Simulation summary

[r2SCAN+rVV10] amorphous Ge17Te45Se38 (remark: a learned potential made the glass; its conductivities tend to be high): k_min(300 K) in the Cahill-Pohl model = 0.24 W m-1 K-1, Cahill–Pohl κ_min in the high-temperature limit = 0.24 W m-1 K-1, longitudinal speed of sound = 2.12 km s⁻¹, v_T = 1.16 km s⁻¹
[rVV10] C6Cl2N2S4 [P21/c]: formation energy per atom = 0.1 eV atom⁻¹
[r2SCAN+rVV10 with HSE06 band edges] Pt₂Te₃(0001) [R3̄m]/RuGe(100) [P2₁3] Schottky contact (remark: this method failed a lab check: a barrier's change between two metals on one substrate): electron injection barrier = 0.35 eV, hole injection barrier = 0.20 eV
[PBEsol] Rh3PtAl4 [Pmmm]: min. optical phonon freq. at Γ (imag. as negative) = 96.03 cm⁻¹